Compound  Space group  Functional  Result
Mo2C  P-31m  r2SCAN meta-GGA  rms displacement along one axis at 0 K (Mo) 0.033 Å; rms displacement along one axis at 0 K (C) 0.051 Å
Ru2AlSr6O12  C2/m  r2SCAN meta-GGA  rms displacement along one axis at 0 K (Sr) 0.039 Å; rms displacement along one axis at 0 K (Al) 0.044 Å; rms displacement along one axis at 0 K (Ru) 0.029 Å; rms displacement along one axis at 0 K (O) 0.059 Å
Fe2SeS3  Pm  r2SCAN meta-GGA  rms displacement along one axis at 0 K (Fe) 0.035 Å; rms displacement along one axis at 0 K (Se) 0.033 Å; rms displacement along one axis at 0 K (S) 0.042 Å
Zr2Sb  I4/mmm  r2SCAN meta-GGA  rms displacement along one axis at 0 K (Zr) 0.039 Å; rms displacement along one axis at 0 K (Sb) 0.034 Å
Sr3Ba3As4P2  P-62m  r2SCAN+rVV10  rms displacement along one axis at 0 K (Ba) 0.039 Å; rms displacement along one axis at 0 K (Sr) 0.044 Å; rms displacement along one axis at 0 K (As) 0.046 Å; rms displacement along one axis at 0 K (P) 0.056 Å
VNdO4  I41/amd  r2SCAN meta-GGA  rms displacement along one axis at 0 K (Nd) 0.032 Å; rms displacement along one axis at 0 K (V) 0.037 Å; rms displacement along one axis at 0 K (O) 0.062 Å
MnSrBaS3  Pnma  r2SCAN+rVV10  rms displacement along one axis at 0 K (Ba) 0.038 Å; rms displacement along one axis at 0 K (Sr) 0.046 Å; rms displacement along one axis at 0 K (Mn) 0.048 Å; rms displacement along one axis at 0 K (S) 0.054 Å
double perovskite OsFeCa2O6  -  r2SCAN+U  rms displacement along one axis at 0 K (Ca) 0.048 Å; rms displacement along one axis at 0 K (Fe) 0.039 Å; rms displacement along one axis at 0 K (Os) 0.025 Å; rms displacement along one axis at 0 K (O) 0.056 Å
half-Heusler MgNiSb  F-43m  r2SCAN meta-GGA  rms displacement along one axis at 0 K (Mg) 0.057 Å; rms displacement along one axis at 0 K (Ni) 0.044 Å; rms displacement along one axis at 0 K (Sb) 0.035 Å
Mg3P2  P42/nmc  r2SCAN meta-GGA  rms displacement along one axis at 0 K (Mg) 0.059 Å; rms displacement along one axis at 0 K (P) 0.052 Å
MgGeF6  R-3  r2SCAN meta-GGA  rms displacement along one axis at 0 K (Mg) 0.050 Å; rms displacement along one axis at 0 K (Ge) 0.035 Å; rms displacement along one axis at 0 K (F) 0.061 Å
Ba4SbAsO  I4mm  r2SCAN+rVV10  rms displacement along one axis at 0 K (Ba) 0.045 Å; rms displacement along one axis at 0 K (Sb) 0.043 Å; rms displacement along one axis at 0 K (As) 0.049 Å; rms displacement along one axis at 0 K (O) 0.065 Å
BaAgB9O15  R3c  r2SCAN meta-GGA  rms displacement along one axis at 0 K (Ag) 0.052 Å; rms displacement along one axis at 0 K (Ba) 0.042 Å; rms displacement along one axis at 0 K (B) 0.055 Å; rms displacement along one axis at 0 K (O) 0.061 Å
Ba3SeS2  P-3m1  r2SCAN+rVV10  rms displacement along one axis at 0 K (Ba) 0.040 Å; rms displacement along one axis at 0 K (Se) 0.046 Å; rms displacement along one axis at 0 K (S) 0.057 Å
CaZnNiF6  P42nm  r2SCAN+U  rms displacement along one axis at 0 K (Ca) 0.049 Å; rms displacement along one axis at 0 K (Zn) 0.043 Å; rms displacement along one axis at 0 K (Ni) 0.041 Å; rms displacement along one axis at 0 K (F) 0.065 Å
RuAsP  Pmn21  r2SCAN meta-GGA  rms displacement along one axis at 0 K (Ru) 0.029 Å; rms displacement along one axis at 0 K (As) 0.035 Å; rms displacement along one axis at 0 K (P) 0.042 Å